First-principles data

- Y$_6$Ir$_3$CoNi$_2$Zn$_3$ (Imm2): PET-OMat-S (machine-learned potential) unit cell volume (Z = 2) 583.6 Å³
- MgInSiN$_3$ (Pna2$_1$): r2SCAN cell volume (Z = 4) 289.4 Å³
- LaCo$_4$B$_4$ (P4$_2$/n): PBEsol unit cell volume (18 atoms) 186.3 Å³
- GeO$_2$ (Pnma): r2SCAN unit cell volume 121.7 Å³, number of atoms in the cell 12, volume per atom 10.14 Å³
- Ta$_2$B (I4/mcm): PBEsol conventional cell volume (12 atoms) 160.6 Å³
- Sb2OSe2 (P4/nmm): r²SCAN+rVV10 unit cell volume 220.3 Å³, number of formula units Z 2
- cubic perovskite SrSnO$_3$: r2SCAN unit cell volume 66.90 Å³, number of atoms in the cell 5, volume per atom 13.38 Å³
- HgGaBr4 (P-1): r²SCAN+D3(BJ) unit cell volume 375.7 Å³, number of formula units Z 2